PBEsol+DMFT predicts that AgNi2Ga (P4/mmm) (on the lattice of PdNi2Ga) has a calculated band gap of 0.00 eV. Experimentally, SrTaO2N (I4/mcm) has an optical gap of 2.1 eV (powder, diffuse reflectance onset). HSE gives SrTaO2N (Pmc21) a calculated band gap of 2.29 eV. r²SCAN gives Ta2Ti2C3 (#12) a calculated band gap of 0.00 eV. HISS+SOC predicts that TiP4 (#65) has a calculated band gap of 0.00 eV.